Q: What does PBEsol give for BeHgS2 (R3m)?
A: The volume of the unit cell (hexagonal axes) is 231.3 Å³ and the number of atoms in the cell is 12.

Task: estimate the PBEsol result for HfSrP2O8 (P-3, No. 147).
Answer: volume of the unit cell (12 atoms) 165.8 Å³

Q: What does PET-OMat-S (machine-learned potential) give for Ga3NiY3Si2 (P-62m, No. 189)?
A: The volume of the unit cell (9 atoms) is 170.2 Å³.

Q: What does PBEsol give for ZnAlGaSe3Te (P1)?
A: The volume of the unit cell (7 atoms) is 176.1 Å³.

Task: estimate the r2SCAN result for Al2Na2S3Te (C2, No. 5).
Answer: volume of the unit cell 398.9 Å³, number of formula units Z 2 and volume per atom 24.93 Å³

Task: estimate the r2SCAN result for InLuLa2O6 (R3, No. 146).
Answer: volume of the unit cell (hexagonal axes, Z = 3) 460.2 Å³

Task: estimate the PBEsol result for NiK2Sr2O2Se2 (I4/mmm, No. 139).
Answer: volume of the unit cell 364.2 Å³, number of atoms in the cell 18 and volume per atom 20.24 Å³

Q: What does PBE give for Cd3ZnTe4 (P-43m, No. 215)?
A: The volume of the unit cell is 275.5 Å³ and the number of formula units Z is 1.

Q: What does r2SCAN give for W2B2C (Imm2, No. 44)?
A: The volume of the unit cell is 95.65 Å³ and the number of atoms in the cell is 10.

Task: estimate the r2SCAN+U result for Fe4Ca2Sr2O11 (C2, No. 5).
Answer: volume of the unit cell 452.6 Å³ and number of atoms in the cell 38

Q: What does r2SCAN give for OsHfGe (Pnma, No. 62)?
A: The volume of the unit cell is 198.2 Å³ and the number of formula units Z is 4.

Task: estimate the PBEsol result for ThMgAl44Si14 (P4/m).
Answer: volume of the unit cell 967.2 Å³, number of atoms in the cell 60 and volume per atom 16.12 Å³

Task: estimate the HISS result for Al10TiW (P312, No. 149).
Answer: volume of the unit cell 184.9 Å³ and number of formula units Z 1

Task: estimate the PBE result for AlTa (R-3m, No. 166).
Answer: volume of the unit cell (hexagonal axes) 104.1 Å³, number of formula units Z 3 and volume per atom 17.35 Å³

Q: What does PET-OMat-S (machine-learned potential) give for Mg3Cd2Zn3S8 (Cmm2)?
A: The volume of the unit cell is 725.8 Å³ and the number of formula units Z is 2.

Task: estimate the PBEsol+D3(BJ) result for Ag3Te2 (P-3m1, No. 164).
Answer: volume of the unit cell (Z = 1) 111.5 Å³

Q: What does PBE give for ScB3N4 (P3m1, No. 156)?
A: The volume of the unit cell is 61.93 Å³, the number of atoms in the cell is 8 and the volume per atom is 7.742 Å³.

Q: What does r2SCAN give for ScAg4 (I4/m)?
A: The volume of the unit cell is 177.5 Å³ and the number of atoms in the cell is 10.

Task: estimate the r2SCAN result for rubidium bromate (R3m, No. 160).
Answer: volume of the unit cell (hexagonal axes) 269.7 Å³ and number of atoms in the cell 15

Task: estimate the PET-OMat-S (machine-learned potential) result for rocksalt indium(III) phosphide.
Answer: volume of the unit cell 169.8 Å³ and number of formula units Z 4

Q: What does r2SCAN give for Ta2Y2La3O12 (Cm, No. 8)?
A: The volume of the unit cell is 557.6 Å³ and the number of formula units Z is 2.

Task: estimate the PET-OMat-S+D3(BJ) (machine-learned potential) result for Sr3Mg2Cu2As4 (P-3m1).
Answer: volume of the unit cell 250.6 Å³, number of atoms in the cell 11 and volume per atom 22.78 Å³

Q: What does r2SCAN+U give for Sr2Mn2CmO7 (I4mm)?
A: The volume of the unit cell (24 atoms) is 295.2 Å³ and the volume per atom is 12.30 Å³.

Task: estimate the LDA result for HgKH3 (Pm-3m, No. 221).
Answer: volume of the unit cell (Z = 1) 63.24 Å³